Computed values

[HSE06 hybrid DFT] amorphous HfSiO4, W on Hf's site, mean over sites (remark: this method missed its lab check; a learned potential made the glass): vertical level above valence band (charge 0 to +1) = 2.37 eV, vertical level below conduction band (charge 0 to +1) = 3.57 eV, vertical level above valence band (charge -1 to 0) = 3.28 eV, vertical level below conduction band (charge -1 to 0) = 2.66 eV